Simulation summary

At the r2SCAN meta-GGA level, monoclinic NaLu$_5$C$_2$O$_4$ (space group C2/m, monoclinic) shows a unit cell volume (Z = 2) of 324.7 Å³. According to r2SCAN meta-GGA, Y8Si11 (space group Imm2) has a unit-cell volume of 779.8 Å³, a number of formula units Z of 2 and a volume per atom of 20.52 Å³. According to DFT (PBE), wurtzite ZnTe (space group P63mc) has a cell volume V (Z = 2) of 117.9 Å³. According to DFT-LDA, alpha-quartz GeO2 (space group P3221) has a unit cell volume of 115.0 Å³ and a number of formula units Z of 3. At the revPBE level, Sr3Ga3TaSi2O14 (space group P321) shows a cell volume V (23 atoms) of 322.0 Å³. At the SOGGA level, monoclinic Pt$_3$PdCoNiSi$_6$ (space group Pm, monoclinic) shows a unit cell volume of 156.8 Å³ and a number of atoms in the cell of 12. According to BEEF-vdW, orthorhombic Cu$_2$MgCl$_4$ (space group Fmm2, orthorhombic) has a unit cell volume of 673.0 Å³ and a number of formula units Z of 4. According to PET-OMAD-S (machine-learned potential), SrMgCu2Zn2 (space group P-3m1) has a conventional cell volume of 113.5 Å³, a number of atoms in the cell of 6 and a volume per atom of 18.91 Å³. At the rev-vdW-DF2 level, rhombohedral SnSSe (space group R3m, rhombohedral) (remark: doubtful: it relaxed to a cell whose proportions differ from the given one's by over 8%) shows a unit-cell volume (hexagonal axes) of 217.3 Å³ and a number of formula units Z of 3. At the r2SCAN meta-GGA level, YNi12B6 (space group R-3m) shows a unit cell volume (hexagonal axes) of 562.0 Å³ and a number of formula units Z of 3. According to MACE-MPA-0 (machine-learned potential), awaruite (Ni$_3$Fe) has a unit cell volume (4 atoms) of 44.64 Å³ and a volume per atom of 11.16 Å³. According to rigid-ion Morse (force field), Ti3GeO8 (space group Cmmm) has a unit cell volume of 244.6 Å³ and a number of atoms in the cell of 24.